crystal & method & remark & Schottky barrier height for electrons [eV] & Schottky barrier height for holes [eV] \\
\hline
AlGaSb₂ (001) with a MoPt₂Si₃ overlayer & r2SCAN with HSE06 band edges & this method failed its lab check & 0.43 & 0.42 \\
tetragonal Ta₂Ni (110) on a trigonal CaSb₂O₆ (112̄0) substrate & r2SCAN+rVV10 with HSE06 band edges & this method failed a lab check: a barrier's change between two metals on one substrate & 0.577 & 4.23 \\